compound, symmetry, method, result
C12H13BN8, "P2_1, #4", r2SCAN with spin–orbit coupling, VB spin splitting 0.00 meV; spin splitting ΔCB 0.00 meV
Zr4ON3F5, "P2_1/c, #14", r2SCAN with spin–orbit coupling, VB spin splitting 0.00 meV; spin-splitting parameter α of the valence band 0.00 eV Å; spin splitting ΔCB 0.00 meV; conduction band spin splitting parameter αc 0.00 eV Å
NbO2, P21/c, r2SCAN with spin–orbit coupling, VB spin splitting 0.00 meV; spin-splitting parameter α of the valence band 0.00 eV Å; spin splitting ΔCB 0.00 meV; conduction band spin splitting parameter αc 0.00 eV Å
beta-Se2Br2, -, r2SCAN with spin–orbit coupling, VB spin splitting 0.00 meV; spin-splitting parameter α of the valence band 0.00 eV Å; spin splitting ΔCB 0.00 meV; conduction band spin splitting parameter αc 0.00 eV Å
BaCaAuSb, "F-43m, #216", r2SCAN with spin–orbit coupling, VB spin splitting 19 meV; spin-splitting parameter α of the valence band 0.72 eV Å; spin splitting ΔCB 2 meV
Na2Pd(SeO4)2, P-1, r2SCAN with spin–orbit coupling, VB spin splitting 0.00 meV; spin-splitting parameter α of the valence band 0.00 eV Å; spin splitting ΔCB 0.00 meV; conduction band spin splitting parameter αc 0.00 eV Å
K2GePoO6, R3, r2SCAN with spin–orbit coupling, VB spin splitting 3 meV; spin splitting ΔCB 0.00 meV
Lu2Ge2O7, "P-1, #2", r2SCAN with spin–orbit coupling, VB spin splitting 0.00 meV; spin-splitting parameter α of the valence band 0.00 eV Å; spin splitting ΔCB 0.00 meV; conduction band spin splitting parameter αc 0.00 eV Å
Na2UTeO7, Ama2, r2SCAN with spin–orbit coupling, VB spin splitting 23 meV; spin-splitting parameter α of the valence band 0.17 eV Å; spin splitting ΔCB 63 meV
SeI2, Fd-3m, r2SCAN with spin–orbit coupling, VB spin splitting 0.00 meV; spin-splitting parameter α of the valence band 0.00 eV Å; spin splitting ΔCB 0.00 meV; conduction band spin splitting parameter αc 0.00 eV Å
C17H18O3S, P-1, r2SCAN with spin–orbit coupling, VB spin splitting 0.00 meV; spin-splitting parameter α of the valence band 0.00 eV Å; spin splitting ΔCB 0.00 meV; conduction band spin splitting parameter αc 0.00 eV Å
C12H14AgN3O3S, Pc, r2SCAN with spin–orbit coupling, VB spin splitting 7 meV; spin-splitting parameter α of the valence band 0.05 eV Å; spin splitting ΔCB 0.00 meV
C6H11AlCl2O, "P-1, #2", r2SCAN with spin–orbit coupling, VB spin splitting 0.00 meV; spin-splitting parameter α of the valence band 0.00 eV Å; spin splitting ΔCB 0.00 meV; conduction band spin splitting parameter αc 0.00 eV Å
LaSb3O9, "Cmcm, #63", r2SCAN with spin–orbit coupling, VB spin splitting 0.00 meV; spin-splitting parameter α of the valence band 0.00 eV Å; spin splitting ΔCB 0.00 meV; conduction band spin splitting parameter αc 0.00 eV Å
Hg2OCl, C2/c, r2SCAN with spin–orbit coupling, VB spin splitting 0.00 meV; spin-splitting parameter α of the valence band 0.00 eV Å; spin splitting ΔCB 0.00 meV; conduction band spin splitting parameter αc 0.00 eV Å
normal spinel Li2ZnCl4, -, r2SCAN with spin–orbit coupling, VB spin splitting 0.00 meV; spin-splitting parameter α of the valence band 0.00 eV Å; spin splitting ΔCB 0.00 meV; conduction band spin splitting parameter αc 0.00 eV Å
CaTa2O(P4O13)(P2O7), "C2/m, #12", r2SCAN with spin–orbit coupling, VB spin splitting 0.00 meV; spin-splitting parameter α of the valence band 0.00 eV Å; spin splitting ΔCB 0.00 meV; conduction band spin splitting parameter αc 0.00 eV Å
TlRe6Se8Cl3, "P-1, #2", r2SCAN with spin–orbit coupling, VB spin splitting 0.00 meV; spin-splitting parameter α of the valence band 0.00 eV Å; spin splitting ΔCB 0.00 meV; conduction band spin splitting parameter αc 0.00 eV Å
RbInCr2O8, "C2/m, #12", r2SCAN with spin–orbit coupling, VB spin splitting 0.00 meV; spin-splitting parameter α of the valence band 0.00 eV Å; spin splitting ΔCB 0.00 meV; conduction band spin splitting parameter αc 0.00 eV Å
C6H38B2MgN18, "R-3, #148", r2SCAN with spin–orbit coupling, VB spin splitting 0.00 meV; spin-splitting parameter α of the valence band 0.00 eV Å; spin splitting ΔCB 0.00 meV; conduction band spin splitting parameter αc 0.00 eV Å
La3Ti2TaO11, "Pmc2_1, #26", r2SCAN with spin–orbit coupling, VB spin splitting 0.00 meV; spin splitting ΔCB 0.00 meV
RhICl2, "C2/m, #12", r2SCAN with spin–orbit coupling, VB spin splitting 0.00 meV; spin-splitting parameter α of the valence band 0.00 eV Å; spin splitting ΔCB 0.00 meV; conduction band spin splitting parameter αc 0.00 eV Å
PbGe3S4, "Pm, #6", r2SCAN with spin–orbit coupling, VB spin splitting 4 meV; spin-splitting parameter α of the valence band 0.15 eV Å; spin splitting ΔCB 270 meV; conduction band spin splitting parameter αc 1.1 eV Å
LaMoO4F, "P2_1/c, #14", r2SCAN with spin–orbit coupling, VB spin splitting 0.00 meV; spin-splitting parameter α of the valence band 0.00 eV Å; spin splitting ΔCB 0.00 meV; conduction band spin splitting parameter αc 0.00 eV Å